{"formula": "monoclinic InAl2Sb3", "sg": "Cc, #9", "case": "vacancy on the Sb sublattice, Wyckoff site 4a, x = 0.13, y = 0.09, z = 0.39", "xc": "HSE06", "remark": "further charges may be stable", "ε(+1/−1) − Ev [eV]": 0.62, "Ec − ε(+1/−1) [eV]": 0.99, "ε(−1/−3) − Ev [eV]": 1.32, "Ec − ε(−1/−3) [eV]": 0.30}
{"formula": "monoclinic DyP5", "sg": "P21/m, #11", "case": "300 K", "xc": "r2SCAN", "ω at 50% κph accumulation [cm-1]": 52, "ω at 90% κph accumulation [cm-1]": 134}
{"formula": "Cmm2 V2MoO8(010) on Pnma Sb2S3(100)", "xc": "r2SCAN+rVV10", "minimum distance across the interface d_min [angstrom]": 2.38}
{"formula": "Na2Ca3Cl8", "sg": "C2/m", "xc": "r2SCAN+rVV10", "shear elastic modulus [GPa]": 5.7, "elastic modulus [GPa]": 15.3, "Poisson's ratio ν": 0.35, "ρ [g/cm^3]": 2.10, "bulk modulus −V(∂P/∂V) [GPa]": 12.0, "universal elastic anisotropy index": 5.4}
{"formula": "(N2H6)(BF4)2", "sg": "P-1", "xc": "r2SCAN+rVV10", "elastic constant C45 [GPa]": 0.6, "elastic constant C46 [GPa]": -4.0, "elastic constant C56 [GPa]": 4.9}
{"formula": "tetragonal BaZnGe3", "sg": "I4mm, #107", "case": "Au on the Zn site, 1 out of 5", "xc": "r2SCAN", "substitution energy E_sub [eV]": -0.62}
{"formula": "tetragonal CoZnGe", "sg": "P42/mmc, #131", "xc": "r2SCAN", "site-projected magnetic moment of Co [μB]": 0.18}
{"formula": "Nb2Pd3Se8", "sg": "Pbam", "xc": "Boltzmann equation in r2SCAN", "relative coherence contribution to the lattice thermal conductivity at 300 K (BTE, r2SCAN) [%]": 1.12, "max-to-min anisotropy ratio of the phonon thermal conductivity at 300 K from r²SCAN BTE calculations": 10.35, "r2SCAN BTE phonon thermal conductivity κph in the direction of poorest heat conduction at 300 K [W/(m·K)]": 2.00, "mean relative spectral width of the phonon modes at 300 K from Boltzmann transport theory at the r²SCAN level [%]": 0.71, "direction-averaged lattice contribution to the thermal conductivity at 300 K from Boltzmann transport theory at the r2SCAN level [W/(m·K)]": 8.56}
{"formula": "Mg2Pd3Si2", "sg": "R3m", "xc": "r2SCAN", "calculated bandgap energy [eV]": 0.00}
{"formula": "Ba2AlSiP", "sg": "P21/m", "xc": "r2SCAN+rVV10", "principal EFG component Vzz at the Al site [×10²¹ V/m²]": 4.67, "EFG asymmetry parameter η at the Al site": 0.24, "Al quadrupolar coupling magnitude [MHz]": 16.6, "highest zero-field quadrupole resonance frequency of the Al nuclei [MHz]": 4.91, "principal EFG component Vzz at the Si site [×10²¹ V/m²]": 1.00, "EFG asymmetry parameter η at the Si site": 0.54}
{"formula": "TmCoGa3", "sg": "Pnma", "xc": "r2SCAN", "B0 [GPa]": 101}
{"formula": "tetragonal ZrNbN(210) slab", "sg": "P4/nmm, #129", "xc": "r2SCAN", "E_surf [J m⁻²]": 2.19}
{"formula": "tetragonal La2GaSb4", "sg": "P-4m2, #115", "xc": "r2SCAN+rVV10", "reflectance at 450 nm [%]": 48, "reflectance at 550 nm [%]": 47, "reflectance at 633 nm [%]": 43, "reflectance at 650 nm [%]": 43}
{"formula": "monoclinic Cu2CdGeSe4", "sg": "Pc, #7", "case": "mobile electrons", "xc": "HSE06 + spin-orbit coupling", "largest ratio of power factor to scattering time at 300 K [×10¹⁰ W/(m K² s)]": 1.7, "largest ratio of power factor to scattering time at 600 K [×10¹⁰ W/(m K² s)]": 8.1, "largest ratio of power factor to scattering time at 900 K [×10¹⁰ W/(m K² s)]": 19}
{"formula": "orthorhombic CoSn4", "sg": "Fdd2, #43", "xc": "r2SCAN", "average volume per atom [A^3/atom]": 23.9}
{"formula": "trigonal Sb4TeSe3Br4", "sg": "P3m1, #156", "xc": "LDA", "effective mass of electrons [m₀]": 0.54}